First-principles data

compound, symmetry, theory, remark, result
orthorhombic O17 Si8, No. 35, r2SCAN meta-GGA, -, unit cell volume (150 atoms) 2700 Å³
trigonal Ge2 Pb1 S3, No. 164, WC, -, unit cell volume (Z = 1) 126.5 Å³
alpha-AuTi3, -, PET-OMAD-S (machine-learned potential), -, unit cell volume 64.82 Å³; number of formula units Z 1; volume per atom 16.20 Å³
tetragonal Ca1 O4 Sn2 Zn1, No. 107, PET-OMAD-S+D3(BJ) (machine-learned potential), -, cell volume (16 atoms) 265.3 Å³
orthorhombic Hf1 Nb3 O8, No. 21, DFT (PBEsol), -, volume of the conventional unit cell 293.1 Å³; number of formula units Z 2; volume per atom 12.21 Å³
tetragonal Fe2 In1 Si1, No. 123, DFT (PBEsol), -, unit cell volume 50.58 Å³; number of formula units Z 1
rhombohedral Cu1 O1 S1 Y1, No. 166, r²SCAN50, -, volume of the unit cell (hexagonal axes) 369.3 Å³; number of formula units Z 6
hexagonal Sc1 Te1, No. 194, r²SCAN+rVV10, -, volume of the conventional unit cell (8 atoms) 201.2 Å³
monoclinic C13H13N3O, No. 7, r²SCAN+rVV10, -, cell volume 545.4 Å³; number of atoms in the cell 60
trigonal F6 In2 Li1, No. 150, DFT (PBEsol), -, unit cell volume (9 atoms) 125.5 Å³; volume per atom 13.94 Å³
hexagonal Ir3 Th7, No. 186, r2SCAN meta-GGA, -, unit cell volume 554.6 Å³; number of formula units Z 2
Ge, P43212, r2SCAN meta-GGA, -, conventional cell volume 251.3 Å³; number of atoms in the cell 12; volume per atom 20.94 Å³
GeSi5, I-4m2, DFT (PBE), -, volume of the conventional unit cell (Z = 2) 250.9 Å³; volume per atom 20.91 Å³
PbSb2O6-type CaSb2O6, -, r2SCAN meta-GGA, -, cell volume 120.4 Å³; number of formula units Z 1; volume per atom 13.38 Å³
hexagonal As1 Ba2 Sn1 Zn2, No. 187, DFT (PBEsol), -, cell volume V (Z = 1) 169.6 Å³; volume per atom 28.27 Å³
orthorhombic Ag1 Au1 N2 Zr4, No. 38, r2SCAN meta-GGA, -, unit cell volume (16 atoms) 257.6 Å³
trigonal Ge1 Te2 Zn1, No. 156, r²SCAN+rVV10, -, conventional cell volume (8 atoms) 222.3 Å³
MnSc2UO8, Cmmm, r²SCAN+U, -, unit cell volume 285.8 Å³; number of formula units Z 2
monoclinic Fe1 Mn5 Pt6, No. 12, MACE-MPA-0 (machine-learned potential), -, conventional cell volume (24 atoms) 357.0 Å³; volume per atom 14.88 Å³
trigonal Ag1 Cu5 Ru2, No. 156, LAK, -, cell volume V 110.1 Å³; number of atoms in the cell 8
monoclinic Ca2 La1 Se3, No. 12, N12, -, volume of the conventional unit cell 311.8 Å³; number of atoms in the cell 12
Mg5NiIn, P4/mmm, r2SCAN meta-GGA, -, unit cell volume 141.9 Å³; number of formula units Z 1
monoclinic Se3 Sn1, No. 11, rMS-RPBEl, doubtful: it relaxed to a cell whose proportions differ from the given one's by over 8%, unit cell volume (Z = 2) 252.8 Å³; volume per atom 31.60 Å³
orthorhombic As1 In5 N1 P3, No. 44, HISS+SOC, -, volume of the conventional unit cell 464.9 Å³; number of formula units Z 2